Computed values

crystal & space group & case & functional & specific surface energy [J m⁻²] \\
\hline
tetragonal LaOs$_2$Si$_2$ & No. 139 & (001) slab, terminated by a half-occupied layer of La, with Si beneath & DFT (r2SCAN) & 1.4 \\
trigonal Mg$_4$V$_2$O$_9$ & No. 165 & (0001) slab & DFT (r2SCAN) & 1.0 \\
orthorhombic Ti$_3$Co$_4$Be$_7$Si & No. 71 & (100) slab, no spin & DFT (r2SCAN) & 2.6 \\
ScPo & R-3m & (10-17) surface & DFT (r2SCAN) & 0.6 \\
hexagonal Al$_2$Mo$_3$N$_6$ & No. 193 & (11$\bar{2}$0) slab & r2SCAN+rVV10 & 3.1 \\
LuCu6Ta7O22 & C2 & (021) surface & r2SCAN+U & 1.2 \\
trigonal Co$_2$RuAl$_3$ & No. 164 & (10$\bar{1}$0) slab, no spin & DFT (r2SCAN) & 2.8 \\
monoclinic Bi$_4$Sb$_3$Te & No. 6 & (10$\bar{2}$) slab & r2SCAN+rVV10 & 0.4 \\